HSE06+D3 run on AgPt17S36 in P-3m1, #164 finished: unit cell volume = 902.3 Å³, number of atoms in the cell = 54, volume per atom = 16.71 Å³
revTPSS run on magnesium metasilicate (MgSiO3) in R3c, #161 finished: unit cell volume (hexagonal axes) = 254.7 Å³, number of atoms in the cell = 30
r²SCAN+rVV10 run on LiMo2AsS3 in Pm, #6 finished: unit cell volume (7 atoms) = 131.9 Å³, volume per atom = 18.84 Å³
vdW-DF-cx run on barium monoxide (BaO) in P4/nmm, #129 finished: unit cell volume = 79.22 Å³, number of formula units Z = 2, volume per atom = 19.80 Å³
SevenNet-l3i5 (machine-learned potential) run on Ga2InHf2N5 in R-3m, #166 finished: unit cell volume (hexagonal axes, 30 atoms) = 376.5 Å³, volume per atom = 12.55 Å³
DFT-r2SCAN run on Au6AlSi in Pmc21 finished: unit cell volume = 288.0 Å³, number of atoms in the cell = 16, volume per atom = 18.00 Å³
DFT-PBE run on lanthanum orthoniobate (LaNbO4) in Cmmm, #65 finished: unit cell volume (12 atoms) = 179.6 Å³, volume per atom = 14.97 Å³
DFT-r2SCAN run on La3B6C2N in C2/m, #12 finished: unit cell volume (24 atoms) = 306.2 Å³
DFT-r2SCAN run on PbSi9O20 in I-4, #82 finished: unit cell volume (60 atoms) = 927.6 Å³, volume per atom = 15.46 Å³
optB88-vdW run on Mg6SSe5 in R3, #146 finished: unit cell volume (hexagonal axes, Z = 3) = 950.7 Å³, volume per atom = 26.41 Å³
DFT-r2SCAN run on LiTh3AsO5 in R-3m, #166 finished: unit cell volume (hexagonal axes, 60 atoms) = 936.6 Å³, volume per atom = 15.61 Å³
DFT-HSE06 run on RbFeF6 in R-3m, #166 finished: unit cell volume (hexagonal axes) = 387.0 Å³, number of atoms in the cell = 24
DFT (LDA) run on 2H-tungsten disulphide in P63/mmc, #194 finished: unit cell volume (6 atoms) = 102.7 Å³
MACE-MPA-0 (machine-learned potential) run on RuNi4Al5 in P4/mmm, #123 finished: unit cell volume (10 atoms) = 123.9 Å³
PET-OMat-S (machine-learned potential) run on InAlSe3 in Cc, #9 finished: unit cell volume (20 atoms) = 574.6 Å³
PET-OMat-S (machine-learned potential) run on YLuS2Te in C2, #5 finished: unit cell volume = 294.5 Å³, number of atoms in the cell = 10
GFN1-xTB (tight binding) run on In4P3As in R3m, #160 finished: unit cell volume (hexagonal axes) = 646.2 Å³, number of atoms in the cell = 24
r²SCAN+U run on MnAlBO4 in Pnma finished: unit cell volume (28 atoms) = 260.4 Å³
SevenNet-l3i5 (machine-learned potential) run on rhombohedral lanthanum aluminum oxide finished: unit cell volume (hexagonal axes, 30 atoms) = 334.4 Å³
r²SCAN+rVV10 run on CsPdTlAs2 in Cmcm, #63 finished: unit cell volume (20 atoms) = 583.0 Å³
MACE-MPA-0 (machine-learned potential) run on CsLuMn2O6 in P-6m2, #187 finished: unit cell volume (10 atoms) = 127.6 Å³
DFT-r2SCAN run on Sc2Ag3 in I4/mmm, #139 finished: unit cell volume = 191.5 Å³, number of atoms in the cell = 10
PET-OMAD-S (machine-learned potential) run on delta-tungsten mononitride in P-6m2, #187 finished: unit cell volume = 20.21 Å³, number of formula units Z = 1
DFT-r2SCAN run on AuSnAs in R3m, #160 finished: unit cell volume (hexagonal axes, Z = 3) = 264.5 Å³